formula & space group & functional & unit cell volume (12 atoms) [Å³] \\
\hline
Co2 Ta1 & Cmmm & HSE12 & 147.3 \\